{"compound": "TaCoSi (tantalum cobalt silicide)", "space_group": "#216", "system": "temperature: 600, bands: hse06, carriers: holes, doping: 19", "method": "AMSET without the carriers' screening of phonons (r2SCAN's bands fitted to HSE06's, with spin-orbit coupling)", "mobility of holes at 600 K by AMSET [cm²/(V s)]": 42, "mobility of holes at 600 K by AMSET along the second-best axis [cm²/(V s)]": 42, "share of polar phonons in the pure crystal's scattering of holes at 600 K [%]": 92, "rate at which polar phonons scatter holes in the pure crystal at 600 K [per ps]": 48.2, "mobility with 10¹⁹ holes per cm³ at 600 K by AMSET [cm²/(V s)]": 36, "conductivity with 10¹⁹ holes per cm³ at 600 K by AMSET [S/cm]": 57}
{"compound": "BeCu2SiTe4", "space_group": "#121", "method": "AMSET without the carriers' screening of phonons (r2SCAN's bands fitted to HSE06's, with spin-orbit coupling)", "mobility of holes at 600 K by AMSET [cm²/(V s)]": 219, "peak power factor with holes at 600 K by AMSET [μW/(cm K²)]": 31.9, "Seebeck coefficient with 10¹⁹ holes per cm³ at 600 K by AMSET [μV/K]": 311, "peak figure of merit with holes at 600 K for an assumed lattice": 0.93, "mobility of holes at 600 K by AMSET along the second-best axis [cm²/(V s)]": 224, "rate at which polar phonons scatter holes in the pure crystal at 600 K [per ps]": 16.8}
{"compound": "In2Se3 (indium selenide)", "space_group": "#9", "method": "AMSET without the carriers' screening of phonons (r2SCAN's bands fitted to HSE06's, with spin-orbit coupling)", "mobility of holes at 600 K by AMSET [cm²/(V s)]": 6, "peak power factor with holes at 600 K by AMSET [μW/(cm K²)]": 3.3, "Seebeck coefficient with 10¹⁹ holes per cm³ at 600 K by AMSET [μV/K]": 390, "peak figure of merit with holes at 600 K for an assumed lattice": 0.18, "mobility of holes at 600 K by AMSET along the second-best axis [cm²/(V s)]": 3, "rate at which polar phonons scatter holes in the pure crystal at 600 K [per ps]": 275.3}
{"compound": "AlSe (aluminum selenide)", "space_group": "#194", "method": "AMSET without the carriers' screening of phonons (r2SCAN's bands fitted to HSE06's, with spin-orbit coupling)", "mobility of holes at 600 K by AMSET [cm²/(V s)]": 24, "peak power factor with holes at 600 K by AMSET [μW/(cm K²)]": 7.6, "Seebeck coefficient with 10¹⁹ holes per cm³ at 600 K by AMSET [μV/K]": 375, "peak figure of merit with holes at 600 K for an assumed lattice": 0.38, "mobility of holes at 600 K by AMSET along the second-best axis [cm²/(V s)]": 7, "rate at which polar phonons scatter holes in the pure crystal at 600 K [per ps]": 112.4}